First-principles data

## orthorhombic HfMnP (Pnma)
DFT-r2SCAN results
cell volume: 171.7 Å³
number of formula units Z: 4